First-principles data

r2SCAN + SOC run on InGeTe3 (No. 162) (remark: The undoped crystal's own electrons and holes change the coefficient by 10 μV/K or more up to 10¹⁸ per cm³ at 600 K and up to 10¹⁹ at 900 K, and the second set's often at heavier doping and lower temperature too. Those values, of which some even have their sign reversed, hang on the gap, and on giving electrons and holes the same relaxation time. r2SCAN usually makes a gap too narrow. HSE06 gives these bands a gap of 0.78 eV) finished: intrinsic Seebeck coefficient at 300 K with DOS scattering = 472 μV/K, intrinsic Seebeck coefficient at 600 K with DOS scattering = 170 μV/K, intrinsic Seebeck coefficient at 900 K with DOS scattering = -7 μV/K